Computed values

Formula  Space group  System  Method  Remark  Result
BaFeRhO6  No. 149  at a temperature of 600 K  r²SCAN+U  -  size of cubic forces relative to harmonic forces in per cent for classical thermal motion 22; percent of heat-carrying phonon scattering due to four-phonon processes 12; coherence contribution to lattice thermal conductivity in percent 12
1T-platinum disulfide  -  hole transport  r²SCAN+SOC  The undoped crystal's own electrons and holes change the coefficient by 10 μV/K or more up to 10¹⁸ per cm³ at 600 K and up to 10¹⁹ at 900 K, and the second set's often at heavier doping and lower temperature too. Those values, of which some even have their sign reversed, hang on the gap, and on giving electrons and holes the same relaxation time. r2SCAN usually makes a gap too narrow. HSE06 gives these bands a gap of 1.30 eV  Seebeck coefficient (1e+18 cm⁻³ doping, 900 K) -53 uV/K; Seebeck coefficient (1e+19 cm⁻³ doping, 900 K) 452 uV/K; Seebeck coefficient (1e+20 cm⁻³ doping, 900 K) 367 uV/K; Seebeck coefficient (1e+21 cm⁻³ doping, 900 K) 180 uV/K
GdBi3O4Cl4  No. 25  -  r²SCAN+rVV10  -  ∂E_g/∂p 42.1 meV/GPa; theoretical dE_g/d ln V -2.09 eV; theoretical change in the smallest direct energy gap per unit volumetric strain -2.26 eV; relative change in magnetic moment per unit volumetric strain, (dM/M)/(dV/V) 0.00; bulk modulus 49.7 GPa
La3Nb2N6  No. 139  -  r2SCAN  -  5d orbital population per La atom (occupied states) 1.4; centroid of the occupied La 5d PDOS (E_F = 0) -3.99 eV; 4f orbital population per La atom (occupied states) 0.2; centroid of the occupied La 4f PDOS (E_F = 0) -3.08 eV; 4d orbital population per Nb atom (occupied states) 2.9; centroid of the occupied Nb 4d PDOS (E_F = 0) -4.78 eV
C16H16O5S  P-1  -  r²SCAN+rVV10 shifted to the HSE06 gap  -  static index of refraction (electronic only) 1.75; ion-clamped dielectric constant 3.07; n(589 nm) 1.80; long-wavelength Δn 0.203; 589 nm birefringence 0.228; V_d 20
Pd3Ag  No. 221  -  MACE-MPA-0 (machine-learned potential)  -  lowest zone-centre optic mode frequency (negative when imaginary) 122.4 1/cm
MnHfTaO6  No. 102  -  r²SCAN+U  -  E_above_hull 39 meV per atom; ρ 8.07 g/cm³; ΔE_f with SOC -3.067 eV/atom
CaMgHg2Al2  No. 164  -  AM05  -  density of states within about 0.2 eV of the Fermi energy 0.348 states/eV per atom